Calculated properties

According to DFT-r2SCAN, La2PtGa2 (space group C2/m) (remark: metallic, and in good metals electrons carry most of the heat) has a Pugh ratio (K/G) of 3.31, a longitudinal wave velocity of 3.37 km/s, a transverse speed of sound of 1.56 km/s, an average acoustic velocity of 1.76 km/s, a Debye temp. of 179 K and a minimal lattice thermal conductivity (k$_{min}$) of 0.42 W/(m K). At the DFT-r2SCAN level, Cu1 Ga1 Sr1 Zn2 (space group Imm2) shows a ρλ product along the least favorable axis of 17.3 ×10⁻¹⁶ Ω m². At the r2SCAN and PBEsol+U level, Eu1 Ir2 P2 (space group P3$_2$21) (remark: signs depend on the cell's orientation) shows a piezoelectric stress coefficient e$_{11}$ of 0.87 C/m2 and a piezoelectric stress coefficient e$_{14}$ of -0.64 C/m2. At the r2SCAN+rVV10 with HSE06 band edges level, Li at an interstitial site in barium monotelluride (BaTe) (space group P6$_3$/mmc) (optimal growth conditions for forming the defect) shows a formation energy (charge +1, Fermi level at VBM) of -0.81 eV. At the DFT-r2SCAN level, O5 Pb1 Si1 Zr1 (space group C2/c) shows a formation enthalpy of -2.8 eV per atom. According to DFT-r2SCAN, Ga2 Ni6 Sm3 (space group Im-3m) has a mean Bader charge on samarium atoms of 1.22 e, a mean Bader charge on nickel atoms of -0.50 e and a mean Bader charge on gallium atoms of -0.30 e. At the DFT-r2SCAN level, Ni1 Pd3 (space group P4/mmm) shows a magnetic moment per atom of 0.5 μ_B/atom. According to DFT-r2SCAN, Y5SnSi2 (space group I4/mcm) has a bulk modulus B of 65 GPa. At the DFT-r2SCAN level, V3Ni4Si4 (space group Immm) shows a bulk modulus B of 174 GPa. At the HSE06 with spin–orbit coupling level, holes in the valence band of titanium disulphide (TiS$_2$) (space group R-3m) shows an absolute Seebeck coefficient S(T = 300 K) at doping level N = 1e+18 cm⁻³ of 426 μV/K, an absolute Seebeck coefficient S(T = 300 K) at doping level N = 1e+19 cm⁻³ of 240 μV/K, an absolute Seebeck coefficient S(T = 300 K) at doping level N = 1e+20 cm⁻³ of 108 μV/K and an absolute Seebeck coefficient S(T = 300 K) at doping level N = 1e+21 cm⁻³ of 24 μV/K. According to r2SCAN with spin–orbit coupling, monoclinic germanium monophosphide (remark: The undoped crystal's own electrons and holes change the coefficient by 10 μV/K or more up to 10¹⁹ per cm³ at 900 K, and the second set's often at heavier doping and lower temperature too. Those values hang on the gap, and on giving electrons and holes the same relaxation time. r2SCAN usually makes a gap too narrow. HSE06 gives these bands a gap of 1.10 eV) has an undoped Seebeck coefficient at 600 K in the density-of-states scattering model of 171 μV/K and an undoped Seebeck coefficient at 900 K in the density-of-states scattering model of 221 μV/K. According to Stillinger-Weber (force field), S1 Se1 Zn2 (space group P-4m2) has a cell volume per atom of 21 Å³ per atom. At the r2SCAN+DMFT at 600 K level, Cr1 O4 Ti1 (space group Cmmm) (double counting: following, bands: r2scan, kelvin: 600) shows a proportion of states on the magnetic ions at that gap's poorer edge of 0.00 %. According to DFT-r2SCAN, Au1 In2 Ni1 (space group P-3m1) has an elastic stiffness C11 of 121 GPa, an elastic stiffness C12 of 87.4 GPa, an elastic stiffness C13 of 70.6 GPa, an elastic stiffness C33 of 196 GPa, an elastic stiffness C44 of 38.1 GPa and an elastic stiffness C14 of 9.3 GPa. At the DFT-PBEsol level, Ag1 Ba1 La1 S3 (space group Cmcm) (+3% axial strain along [001] at fixed cross-section) shows a lowest optical-branch frequency at the BZ center (negative for an imaginary mode) of 47.89 1/cm. At the DFT-r2SCAN level, Lu/CdS(0001) shows an interfacial energy γ of -4.39 J/m^2. According to DFT-r2SCAN, Fe5 Ni2 (space group I4/mmm) (remark: the magnetic order is undecided) has a maximum atomic magnetic moment μ$_{max}$ of 2.97 Bohr magnetons, a volume magnetization μ$_{0M}$ of 2.20 T, an absolute value of the spin polarization at E$_F$ of 67 % and a magnetic energy difference ΔE = E$_{other}$ − E$_{FM}$ (lowest-energy other order) of 3 meV per magnetic atom. According to r2SCAN with HSE06 band edges, a Li atom occupying a Zn lattice site in As3 P1 Si2 Zn2 (space group C2) (optimal growth conditions for forming the defect) has a formation energy (E$_F$ = E$_g$/2) of 0.19 eV. At the DFT (LDA) level, Al8P7As (space group R3m) shows a calculated bandgap of 1.2 eV. At the r2SCAN shifted to the HSE06 gap level, cadmium silicon diphosphide (CdSiP$_2$) (space group I-42d) shows a n$_∞$ of 3.02, an electronic dielectric constant of 9.15, an index of refraction at 589 nm of 3.37, a Δn(λ → ∞) of 0.042, a Δn at 589 nm of 0.027 and a threshold energy for direct absorption of 1 per micrometer of 2.69 eV. As measured, it has a refractive index of 3.414 (at 632.8 nm, in the basal plane, 300 K) and a size of the birefringence of 0.051 (chalcopyrite, at 2066 nm, 300 K). According to DFT-r2SCAN, Y3CuGeS7 (space group P63) has an rms deviation of sulfur atoms from their equilibrium positions along one axis at 0 K of 5.1 pm, an rms deviation of sulfur atoms from their equilibrium positions along one axis at room temperature of 8.9 pm, an rms deviation of copper atoms from their equilibrium positions along one axis at 0 K of 5.0 pm, an rms deviation of copper atoms from their equilibrium positions along one axis at room temperature of 11.0 pm, an rms deviation of germanium atoms from their equilibrium positions along one axis at 0 K of 4.0 pm and an rms deviation of germanium atoms from their equilibrium positions along one axis at room temperature of 8.1 pm. According to r2SCAN+rVV10, LiCSO3F3 (space group P21/c) has an elastic stiffness C11 of 22.7 GPa, an elastic stiffness C12 of 12.0 GPa, an elastic stiffness C13 of 11.0 GPa, an elastic stiffness C22 of 30.9 GPa, an elastic stiffness C23 of 15.6 GPa and an elastic stiffness C33 of 30.5 GPa. At the r2SCAN+rVV10 shifted to the HSE06 gap level, Br8 Ca1 Na2 Pu1 (space group P2/m) shows an index of refraction at 34° to the a-axis for a wavelength of 589 nm of 1.82, a refractive index for 589 nm light polarised parallel to the b-axis of 1.88 and a refractive index at 589 nm at 36° to the c axis of 2.12. According to DFT-r2SCAN, Mn17 Sc1 Zr1 (space group P1) has an electronic DOS at the Fermi energy of 0.59 per eV per atom.